Computed values

WP₂/β-Ga₂O₃(010) contact; r2SCAN with HSE06 band edges (remark: this method failed its lab check); Schottky barrier Φ_n: 0.68 eV; Schottky barrier Φ_p: 3.51 eV